- Mg$_{3}$La contact to ZnTe (001): r²SCAN with HSE06 band edges (remark: this method failed its lab check) barrier height Φ$_{Bn}$ 0.41 eV, barrier height Φ$_{Bp}$ 1.55 eV
- NiFeNbO4F2 (Pm): r²SCAN+U enthalpy of formation -2.39 eV/atom
- dolomite (CaMg(CO$_{3}$)$_{2}$): DFT (r2SCAN) wavenumber of the most intense Raman band 1105 cm^-1, percent area of the most intense Raman band 43, absolute Raman efficiency of the dominant peak 38 ×10⁻⁹ per cm per sr, total Raman scattering efficiency S 88 ×10⁻⁹ per cm per sr, average high-frequency dielectric constant ε$_{∞}$ 2.66
- CaPd$_{2}$Si$_{3}$ (C2/m): DFT (r2SCAN) d$_{NN}$(Si–Si) 2.41 angstrom, minimum palladium–silicon bond distance d$_{min}$ 2.43 angstrom, minimum calcium–silicon bond distance d$_{min}$ 3.04 angstrom, minimum calcium–palladium bond distance d$_{min}$ 3.11 angstrom
- Ca$_{2}$AgGaN (P2$_{1}$/m): DFT (r2SCAN) imaginary dielectric function ε$_{2}$ (interband only) at 0.5 eV 37, imaginary dielectric function ε$_{2}$ (interband only) at 0.75 eV 22, imaginary dielectric function ε$_{2}$ (interband only) at 1 eV 21, imaginary dielectric function ε$_{2}$ (interband only) at 1.25 eV 18, imaginary dielectric function ε$_{2}$ (interband only) at 1.5 eV 15, imaginary dielectric function ε$_{2}$ (interband only) at 2 eV 9.3
- Hf2AlB2 (Cmmm): DFT (r2SCAN) enthalpy of formation -0.75 eV/atom
- Na$_{4}$VO$_{4}$ (P$\bar{1}$): r²SCAN+U shifted to the HSE06 gap n(0) 1.71, optical dielectric constant 2.91, refractive index n (λ = 589 nm) 1.76, Δn (long-wavelength limit) 0.033, refractive-index anisotropy at 589 nm 0.036, direct optical absorption onset E$_{onset}$ at 1 μm⁻¹ 2.43 eV
- FrLaHgS$_{3}$ (Cmcm): r²SCAN+rVV10 calculated band gap 2.26 eV
- Ti3FeRu2 (P4/mmm): DFT (r2SCAN) minimum titanium–iron bond distance d$_{min}$ 2.60 angstrom, minimum titanium–ruthenium bond distance d$_{min}$ 2.64 angstrom
- Zr2Mn3Fe (Ama2): DFT (r2SCAN) Drude plasma frequency 1.43 eV, RMS Fermi velocity 1.23 ×10⁵ m/s, product of electrical resistivity ρ and carrier mean free path λ 31.9 ×10⁻¹⁶ Ω m², lowest plasma frequency ω$_{p}$ 1.23 eV, ω$_{p}$,max 1.72 eV, ρλ along the most favorable axis 22.7 ×10⁻¹⁶ Ω m²
- La$_{2}$FeCo$_{3}$ (Cmcm): DFT (r2SCAN) net magnetic moment μ 0.00 μB/atom
- ordered CaSe$_{0.5}$S$_{0.5}$ (P4/nmm), conduction electrons: r²SCAN + SOC (S²σ/τ)_max at T = 300 K 11 ×10¹⁰ W/(m K² s), (S²σ/τ)_max at T = 600 K 29 ×10¹⁰ W/(m K² s), (S²σ/τ)_max at T = 900 K 53 ×10¹⁰ W/(m K² s)
- Th$_{2}$Ge (I4/mcm): DFT (r2SCAN) K$_{0}$ 83 GPa
- In$_{2}$Al$_{2}$NP$_{3}$ (Amm2): hybrid DFT (HSE06) calculated band gap 0.21 eV
- Rh3PdIn4 (I4/mmm): DFT (r2SCAN) calculated band gap 0.00 eV
- Cu$_{2}$ZnGeTe$_{3}$S (Cm), +3.6% axial strain along [010] at fixed cross-section: PET-OMAD-S (machine-learned potential) lowest zone-center optical phonon frequency (negative if imaginary) 56.95 cm^-1
- Y$_{4}$In$_{2}$CN (P$\bar{3}$m1): DFT (r2SCAN) mean net atomic charge of Y from Bader analysis 1.69 e, mean net atomic charge of In from Bader analysis -1.21 e, mean net atomic charge of C from Bader analysis -2.29 e, mean net atomic charge of N from Bader analysis -2.06 e
- C$_{17}$H$_{11}$Cl$_{3}$N$_{2}$O$_{3}$ (P$\bar{1}$): r²SCAN+rVV10 ΔE$_{hull}$ 299 meV atom⁻¹, cohesive energy E$_{c}$ 5.15 eV/atom, ρ 1.68 g/cc
- CaRhNiSi$_{2}$ (I$\bar{4}$m2), uniaxial strain ∥ [110]: -1.2%: DFT (r2SCAN) density of electronic states g(E) within roughly 0.2 eV on either side of the Fermi level 0.537 states/eV per atom, strain energy 1.215 meV atom⁻¹, uniaxial stress (tension positive) -1.941 GPa
- Sc2SnAs (Cmcm): DFT (r2SCAN) ratio of absorption cross-section to particle volume for a small sphere suspended in water at wavelengths of 400 to 700 nm 12 μm²/μm³, ratio of absorption cross-section to particle volume for a small sphere suspended in water at wavelengths of 700 to 1350 nm 5.4 μm²/μm³
- α-MoB$_{2}$: r²SCAN+DMFT at 600 K with a fixed double counting smaller of the magnetic-ion shares of the valence and conduction band edge states in DMFT, taken as 0 when no gap exists or a wide band sets it 0.00 %
- CoNi$_{2}$Zn (Pmmm): DFT (r2SCAN) Ni NQCC (absolute value) 8.30 MHz, maximum nickel nuclear quadrupole resonance (NQR) frequency 4.47 MHz, Zn-site V$_{zz}$ 2.42 ×10²¹ V/m², asymmetry parameter η of the Zn EFG tensor 0.02, Zn NQCC (absolute value) 7.14 MHz, maximum zinc nuclear quadrupole resonance (NQR) frequency 2.14 MHz
- SrCa$_{4}$Ag$_{2}$ (P2$_{1}$/m): DFT (r2SCAN) enthalpy of formation -0.16 eV/atom
- Mn$_{3}$VSe$_{8}$ (P$\bar{3}$m1): rVV10 elastic stiffness c13 26.47 GPa, elastic stiffness c33 41.68 GPa, elastic stiffness c44 12.73 GPa, maximum zone-centre vibrational frequency of the computational cell 263.7 cm^-1, highest spin magnetic moment among all atomic sites 3.018 μB, ΔE$_{mix}$ vs. P$\bar{3}$m1 MnSe$_{2}$ and P$\bar{3}$m1 VSe$_{2}$ 9.105 meV atom⁻¹
- Mg$_{2}$Pd$_{13}$ (P$\bar{1}$): DFT (r2SCAN) Mg-site V$_{zz}$ -0.30 ×10²¹ V/m², asymmetry parameter η of the Mg EFG tensor 0.53, Mg NQCC (absolute value) 1.46 MHz, maximum magnesium nuclear quadrupole resonance (NQR) frequency 0.416 MHz
- Ta3W2B12 (R-3m): DFT (r2SCAN) enthalpy of formation -0.52 eV/atom
- Tl$_{2}$MnI$_{2}$Br$_{4}$ (C2/m): hybrid DFT (HSE06) calculated band gap 0.42 eV
- MgAl2O4 spinel (Fd-3m): DFT (LDA) calculated band gap 5.33 eV
- cubic spinel Zn$_{2}$GeO$_{4}$: DFT (r2SCAN) lattice vibrational free energy at 50 K 66 meV atom⁻¹, lattice vibrational free energy at 100 K 64 meV atom⁻¹, lattice vibrational free energy at 200 K 56 meV atom⁻¹, lattice vibrational free energy at 298 K 40 meV atom⁻¹, lattice vibrational free energy at 600 K -46 meV atom⁻¹, lattice vibrational free energy at 1000 K -215 meV atom⁻¹
- Sr$_{2}$MgPtO$_{6}$ (R$\bar{3}$): DFT (r2SCAN) mean net atomic charge of Sr from Bader analysis 1.64 e, mean net atomic charge of Mg from Bader analysis 1.77 e, mean net atomic charge of Pt from Bader analysis 1.97 e, mean net atomic charge of O from Bader analysis -1.17 e
- amorphous Sb-Te (48 at.% Te, balance Sb): r²SCAN+rVV10 (remark: a learned potential made the glass; this method failed its lab check; its conductivities tend to be low) harmonic (Allen-Feldman) thermal conductivity at 100 K 0.158 W m-1 K-1, harmonic (Allen-Feldman) thermal conductivity at 150 K 0.165 W m-1 K-1, harmonic (Allen-Feldman) thermal conductivity at 200 K 0.168 W m-1 K-1, harmonic (Allen-Feldman) thermal conductivity at 250 K 0.169 W m-1 K-1, harmonic (Allen-Feldman) thermal conductivity at 400 K 0.170 W m-1 K-1, harmonic (Allen-Feldman) thermal conductivity at 500 K 0.170 W m-1 K-1
- Zr$_{6}$Zn$_{5}$Al (Immm): DFT (r2SCAN) average Bader volume of Zr 17.1 Å^3, average Bader volume of Zn 19.6 Å^3, average Bader volume of Al 21.6 Å^3